At the r2SCAN meta-GGA level, CsTi₆C₄O₄ (P2₁/m, No. 11) shows a magnetic moment of 0.00 μB/formula unit. According to r2SCAN+rVV10, pyroxene-type BiGaO₃ has a magnetic moment of 0.00 μB/formula unit. According to r2SCAN meta-GGA, LaMo4B4 (P42/n) has a net moment per formula unit of 0.00 μB. At the r2SCAN meta-GGA level, SrPd₂Sb₂ (P4/nmm, No. 129) shows a magnetic moment per formula unit of 0.00 μB. At the HSE06 hybrid DFT level, 1T-chromium diselenide shows a total magnetic moment of 2.46 μB/formula unit. At the r2SCAN meta-GGA level, Cu₂GaBSe₄ (I4̄, No. 82) shows a magnetic moment per formula unit of 0.00 μB. At the HSEsol level, SrGeO₃ (strontium metagermanate) (P1̄, No. 2) shows a total spin moment per formula unit of 0.00 μB. According to r2SCAN meta-GGA, Co2FeGa (Fm-3m) has a total spin moment of 5.2 μB per formula unit.